Calculated properties

Calculations on Sn-119 Mossbauer data on tetragonal Rh2ZnSn [P4/mmm, no. 123] with DFT-r2SCAN yield a δ_IS (Sn, rel. to CaSnO3 or SnO2) of 1.29 mm/s, a ΔE_Q(Sn) of -0.04 mm/s, a main component V_zz of the EFG tensor at Sn of 0.47 ×10²¹ V/m² and an EFG asymmetry parameter η at the Sn site of 0.00.
Calculations on hexagonal PaHBr2 [P63/mmc, no. 194] with r2SCAN+rVV10 yield a size of the Br NMR quadrupolar coupling C_Q of 12.0 MHz and a highest zero-field quadrupole resonance frequency of the Br nuclei of 6.01 MHz.
Calculations on rhombohedral LaCo2Cu [R-3m, no. 166] with DFT-r2SCAN yield a La 5d PDOS at E_F (states/eV/La atom) of 0.86, a La 4f PDOS at E_F (states/eV/La atom) of 0.054, a Co 3d PDOS at E_F (states/eV/Co atom) of 0.64 and a Cu 3d PDOS at E_F (states/eV/Cu atom) of 0.18.
Calculations on tetragonal La2Ir3PtGe4 [P-4m2, no. 115] with DFT-r2SCAN yield a Pt 5d orbital occupancy per atom of 8.9, an occupied Pt 5d band centre relative to E_F of -4.07 eV, a Ge 4s orbital occupancy per atom of 1.4, an occupied Ge 4s band centre relative to E_F of -9.34 eV, a Ge 4p orbital occupancy per atom of 2.8 and an occupied Ge 4p band centre relative to E_F of -3.92 eV.